Calculated properties

| Formula | Symmetry | Method | Result |
|---|---|---|---|
| AgLa$_2$ | I4/mcm, No. 140 | DFT-r2SCAN | volume of the conventional unit cell (12 atoms) 368.3 Å³ |
| Ag$_6$TeSe$_6$ | R$\bar{3}$m, No. 166 | r2SCAN+SOC | cell volume (hexagonal axes, 39 atoms) 944.3 Å³ |
| Cd$_2$MgSSe$_2$ | Imm2, No. 44 | DFT-r2SCAN | cell volume V 320.5 Å³; number of formula units Z 2 |
| RhLaSiN | P4/nmm, No. 129 | r2SCAN+SOC | unit cell volume 131.4 Å³; number of formula units Z 2; volume per atom 16.43 Å³ |
| lanthanum tantalate | P$\bar{4}$m2, No. 115 | AM05 | unit cell volume (6 atoms) 74.02 Å³ |
| NaCl-type silver monofluoride | - | DFT-r2SCAN | volume of the conventional unit cell (8 atoms) 119.1 Å³ |
| monoclinic germanium arsenide | - | DFT (LDA) | unit cell volume 538.2 Å³; number of atoms in the cell 24 |
| AgPt$_3$Pd$_{12}$ | P4/mmm, No. 123 | DFT-r2SCAN | unit cell volume 242.1 Å³; number of formula units Z 1; volume per atom 15.13 Å³ |